Computed values

1. Bi₃GaIn₁₂ [P4/mmm]: r2SCAN energy of cohesion 2.36 eV per atom, density of states at the Fermi energy 0.48 per eV per atom, unrenormalized Sommerfeld coefficient γ0 18.2 mJ/(mol K²), ρ_calc 7.87 g cm⁻³, SOC-corrected formation energy 0.047 eV per atom
2. TiV₃ [Cmcm]: r2SCAN E_hull 39 meV per atom, energy of cohesion 4.65 eV per atom, density of states at the Fermi energy 0.91 per eV per atom, unrenormalized Sommerfeld coefficient γ0 8.60 mJ/(mol K²), ρ_calc 5.62 g cm⁻³ [experiment: V0.75Ti0.25 (alloy, bcc, Im-3m): Sommerfeld coefficient = 10.6 mJ/(mol K²) (normal state)]
3. Al₃CuIrNiZr₃ [P-6]: PBEsol+DMFT Sommerfeld coefficient 6.471 mJ/(mol K²)
4. MgMoO [P4/nmm]: PET-MAD, harmonic, at constant volume, on a structure that the potential relaxed and DFT didn't lattice specific heat Cv at 298 K (harmonic phonons, ML potential) 61.5 J/(mol K)
5. Co₂Ni₅Pt₂ [C2/m]: r2SCAN E_hull 33 meV per atom, energy of cohesion 4.96 eV per atom, density of states at the Fermi energy 0.94 per eV per atom, unrenormalized Sommerfeld coefficient γ0 19.98 mJ/(mol K²), ρ_calc 12.53 g cm⁻³, SOC-corrected formation energy -0.056 eV per atom
6. hcp Fe [P6₃/mmc]: PBEsol entropy S at T = 298.15 K 22.45 J/(mol K) [experiment: Fe (α, Im-3m): standard entropy = 27.28 J/(mol K) (298.15 K)]
7. NiTaV [Amm2]: PBEsol+DMFT at 600 K with a fixed double counting minimum of the magnetic-ion character at the VBM and at the CBM (DMFT, 0 if gapless or if the gap is set by a wide band) 0.00 %, electronic heat capacity coefficient by DMFT 7.44 mJ/(mol K²)
8. CaCu5In [I-4m2]: r2SCAN E_hull 99 meV per atom, energy of cohesion 3.50 eV per atom, density of states at the Fermi energy 0.35 per eV per atom, unrenormalized Sommerfeld coefficient γ0 5.81 mJ/(mol K²), ρ_calc 7.21 g cm⁻³
9. AlFe₂Ti₃ [P4/mmm]: PBEsol+DMFT Sommerfeld coefficient 17.322 mJ/(mol K²)
10. Cu3Si [Imm2]: r2SCAN E_hull 62 meV per atom, energy of cohesion 4.10 eV per atom, density of states at the Fermi energy 0.24 per eV per atom, unrenormalized Sommerfeld coefficient γ0 2.28 mJ/(mol K²), ρ_calc 7.78 g cm⁻³
11. Ti9Ta4Al11 [Cmmm]: r2SCAN E_hull 69 meV per atom, energy of cohesion 5.07 eV per atom, density of states at the Fermi energy 0.53 per eV per atom, unrenormalized Sommerfeld coefficient γ0 30.0 mJ/(mol K²), ρ_calc 6.11 g cm⁻³, SOC-corrected formation energy -0.338 eV per atom
12. AgCaYZn [P4mm]: r2SCAN E_hull 35 meV per atom, energy of cohesion 2.95 eV per atom, density of states at the Fermi energy 0.61 per eV per atom, unrenormalized Sommerfeld coefficient γ0 5.80 mJ/(mol K²), ρ_calc 5.24 g cm⁻³
13. OTi₆ [P-31c], ε_biax = +1% in the (0001) plane: PBEsol+DMFT Sommerfeld coefficient 13.027 mJ/(mol K²)
14. AuEuP [P6₃/mmc]: r2SCAN E_hull 0.0 meV per atom, energy of cohesion 4.06 eV per atom, density of states at the Fermi energy 0.23 per eV per atom, unrenormalized Sommerfeld coefficient γ0 1.62 mJ/(mol K²), ρ_calc 9.54 g cm⁻³, SOC-corrected formation energy -1.086 eV per atom
15. orthorhombic BCr: PBEsol+DMFT Sommerfeld coefficient 4.096 mJ/(mol K²)
16. 1T-TiTe2 [P-3m1], +1% uniaxial strain along [11-20]: PBEsol+DMFT Sommerfeld coefficient 3.753 mJ/(mol K²)